tetragonal Ni₂YP₂ [I4/mmm]
functional: PET-OMat-S (machine-learned potential)
unit-cell volume (Z = 2): 140.6 Å³

orthorhombic Ca₃BaS₄ [Cmmm]
functional: MS-PBEl
unit-cell volume: 422.8 Å³
number of formula units Z: 2